Computed values

When Sc5HfAs6 (C2/m, #12) is calculated with r²SCAN, the scandium 3d density of states at the Fermi energy per eV per scandium atom is 0.27, the hafnium 5d density of states at the Fermi energy per eV per hafnium atom is 0.36, the arsenic 4s density of states at the Fermi energy per eV per arsenic atom is 0.001 and the arsenic 4p density of states at the Fermi energy per eV per arsenic atom is 0.065.

When TiFe4Rh (F-43m, #216) is calculated with r²SCAN, the titanium 3d density of states at the Fermi energy per eV per titanium atom is 1.10, the iron 3d density of states at the Fermi energy per eV per iron atom is 0.65 and the rhodium 4d density of states at the Fermi energy per eV per rhodium atom is 0.88.